palladium sulfide (101)/HfPdSn(110) interface by r²SCAN+rVV10 → work of separation 2.92 J/m2, shortest interatomic distance across the interface 2.43 angstrom, interfacial dipole 0.88 eV
LaMg2(100)/NaTmS2(10-14) interface by r²SCAN+rVV10 (remark: this method failed a lab check: work of separation) → work of separation 0.70 J/m2
AlInAs2(112) [zincblende (110)]/Ba2ZrS4(001) interface by r²SCAN+rVV10 → work of separation 0.52 J/m2, shortest interatomic distance across the interface 2.26 angstrom, interfacial dipole 1.36 eV
thorium(111)/cobalt(II) fluoride (100) interface by r²SCAN+rVV10 (remark: this method failed a lab check: work of separation) → work of separation 2.81 J/m2